| Formula | Theory | Remark | Ratio of the best direction's lattice thermal conductivity to the worst's at 300 K by the Boltzmann equation in HSE06 | Lattice thermal conductivity in its worst direction at 300 K by the Boltzmann equation in HSE06 [W/(m K)] | Mean lattice thermal conductivity in HSE06 at 300 K [W/(m K)] |
|---|---|---|---|---|---|
| mcbirneyite (Cu$_{3}$V$_{2}$O$_{8}$) | Boltzmann equation in the hybrid HSE06 | without scattering by spins | 5.06 | 2.34 | 7.07 |